Simulation summary

B1 barium monoselenide, CB electrons
functional: r2SCAN with spin–orbit coupling
highest power factor over relaxation time (300 K): 10 ×10¹⁰ W/(m K² s)
highest power factor over relaxation time (600 K): 29 ×10¹⁰ W/(m K² s)
highest power factor over relaxation time (900 K): 52 ×10¹⁰ W/(m K² s)

Ba4Mg3Zn in P4/mmm, Ga substituting for Zn, 1 in 4
functional: r²SCAN
density of states within about 0.4 eV of the Fermi level: 0.882 states/eV per atom

AsPS3 in Ima2, orthorhombic
functional: r2SCAN+rVV10 shifted to the HSE06 gap
calculated onset above band gap: 0.06 eV
onset of direct absorption at 10 per μm: 3.14 eV
direct absorption at 589 nm: 0.00 per μm
efficiency of an ideal solar cell 0.5 μm thick by direct absorption: 12.6 %

BaCa2MgSi2O8 in P-3, trigonal, (0001) face
functional: r²SCAN
surface energy: 1.07 J/m²

zinc metatitanate in R-3c, rhombohedral
functional: HSE06
calculated band gap: 4.03 eV
measured: ZnTiO3 (R-3): band gap = 3.1 eV

rhombohedral KDyS2(10-14) with a hexagonal Tc(10-10) overlayer
functional: r2SCAN+rVV10
remark: this method failed a lab check: work of separation
work of separation: 1.88 J/m²

tetragonal silver tetraiodocadmate in I-42m, tetragonal, +1.2% biaxial strain in the (100) plane
functional: HSE06
lowest optical phonon at the zone centre (negative if imaginary): 29.04 cm⁻¹

ordered LaRuGe0.5Si0.5 in P4mm, tetragonal, at 6 GPa
functional: r2SCAN+SOC
volume: 20.4 Å³ per atom